Within MACE-MPA-0 (machine-learned potential), iron carbide (Fe3C) (Pnma) is found to have a unit cell volume of 152.5 Å³ and a number of atoms in the cell of 16.
Within r²SCAN, Cs3AuC4N4 (R3c) is found to have a cell volume V (hexagonal axes) of 1827 Å³ and a number of atoms in the cell of 72.